DFT results

Q: What does PET-OMAD-S (machine-learned potential) give for cubic WV$_{2}$ (space group Fd-3m)?
A: The bulk modulus is 230 GPa.

Q: What does HSE06 give for F on O's site in Y2Mo3O12 (space group P-421m) (site 8f at 0.04 0.81 0.1)?
A: The transition level above valence band (+1/0) is 4.12 eV and the transition level below conduction band (+1/0) is 0.91 eV.